Computed values

## Cs3Eu2Cl7 (I4/mmm), 151Eu Mössbauer spectrum
r2SCAN+rVV10 results
chemical isomer shift of europium with respect to EuF3: -13.0 mm/s
Eu quadrupole coupling constant: -2.29 mm/s
principal EFG component Vzz at the Eu site: -1.82 ×10²¹ V/m²
asymmetry parameter of the electric field gradient at Eu: 0.00

## EuAmZrVO6 (Cm), 151Eu Mössbauer spectrum
r²SCAN results
chemical isomer shift of europium with respect to EuF3: -9.1 mm/s